Simulation summary

With r²SCAN, we obtain for CsCl-type PuRu [#221] a reflectance (450 nm) of 55 %, a reflectance (550 nm) of 54 %, a reflectance (633 nm) of 56 % and a reflectance (650 nm) of 58 %.